BeAl₂SiAs₄ (space group I-4) | HSE06 | unit cell volume 333.3 Å³ | number of atoms in the cell 16
SrZn₂F₆ (space group C2/m) | PET-MAD-S 1.6 (machine-learned potential) | conventional cell volume 263.0 Å³ | number of formula units Z 2 | volume per atom 14.61 Å³
Pb₅Cd₂Se₂Te₅ (space group R3m) | GFN1-xTB (tight binding) | cell volume (hexagonal axes, 42 atoms) 1197 Å³
NiAl₃ (space group P-1) | BEEF-vdW | conventional cell volume 57.01 Å³ | number of formula units Z 1
Al2PAs (space group R3m) | PBE | cell volume V (hexagonal axes) 266.6 Å³ | number of formula units Z 3
SrSi₄O₉ (space group Ama2) | r2SCAN | cell volume V 786.8 Å³ | number of formula units Z 4
Pb2GaNbO6 (space group P4/mmm) | r2SCAN | unit-cell volume 126.2 Å³ | number of atoms in the cell 10
Mg₂Ag (space group I4/mmm) | SevenNet-0 (machine-learned potential) | cell volume V 119.1 Å³ | number of formula units Z 2
UCuSb (space group P6₃/mmc) | LDA (remark: doubtful: this method may have relaxed the cell to another structure than the given one) | volume of the unit cell 111.7 Å³ | number of formula units Z 2
Na₂CuSnBr₆ (space group R3) | r2SCAN+rVV10 | cell volume (hexagonal axes, Z = 3) 826.8 Å³
PbZn₄Se₃Te₂ (space group R3m) | PET-MAD-S 1.6 (machine-learned potential) | cell volume (hexagonal axes, Z = 3) 825.3 Å³ | volume per atom 27.51 Å³
Ti2WGa2 (space group P4/mbm) | PBEsol | unit cell volume (10 atoms) 153.5 Å³
SrAu₄Bi₄ (space group I4/m) | PBEsol | unit cell volume (18 atoms) 476.5 Å³
Ce₇In₃O₂ (space group I4/mmm) | r2SCAN | unit-cell volume 643.2 Å³ | number of atoms in the cell 24 | volume per atom 26.80 Å³
AgI (space group F-43m) | LDA | unit-cell volume 256.2 Å³ | number of formula units Z 4
CsTcF₆ (space group R-3m) | r2SCAN | cell volume V (hexagonal axes, 24 atoms) 434.3 Å³ | volume per atom 18.10 Å³
Sr₃Ga₂As₄ (space group C2/m) | PBEsol | unit cell volume (18 atoms) 462.3 Å³ | volume per atom 25.68 Å³
Mg₃SbN (space group P-3m1) | r2SCAN | conventional cell volume 423.5 Å³ | number of atoms in the cell 25
Sn2C13Si (space group P3m1) | PBEsol | unit cell volume (Z = 1) 142.9 Å³
Cu3Sn (space group P63/mmc) | PBEsol | unit cell volume 111.2 Å³ | number of atoms in the cell 8
Ni₆Cu₃Ga₂Si (space group P-3m1) | r2SCAN | cell volume 267.6 Å³ | number of formula units Z 2 | volume per atom 11.15 Å³
AlGaB₄ (space group Immm) | r2SCAN | volume of the unit cell 107.0 Å³ | number of formula units Z 2 | volume per atom 8.919 Å³
TiNb₂Si₂C₅ (space group P3m1) | r2SCAN-L | unit cell volume (10 atoms) 124.3 Å³ | volume per atom 12.43 Å³
WMoAl₁₀ (space group P312) | r2SCAN | unit cell volume 181.0 Å³ | number of formula units Z 1
TaPd₂Au (space group R-3m) | r2SCAN | unit cell volume (hexagonal axes) 195.9 Å³ | number of atoms in the cell 12
Ga4HfO8 (space group C2/m) | PBEsol | conventional cell volume (Z = 2) 305.5 Å³
CdGeN₂ (space group I-42d) | PBEsol | unit-cell volume 207.6 Å³ | number of formula units Z 4
Ti₂CS₂ (space group P-3m1) | r2SCAN | unit cell volume (Z = 1) 78.70 Å³
θ-Al₂Cu (space group I4/mcm) | r2SCAN | volume of the conventional unit cell (12 atoms) 172.5 Å³ | volume per atom 14.38 Å³
Ti5CuSb3 (space group P63/mcm) | r2SCAN | unit cell volume 314.6 Å³ | number of atoms in the cell 18
Ti2CrSi6 (space group C222) | r2SCAN | conventional cell volume 236.9 Å³ | number of formula units Z 2
half-Heusler ScNiBi | PBEsol | unit cell volume (Z = 4) 234.3 Å³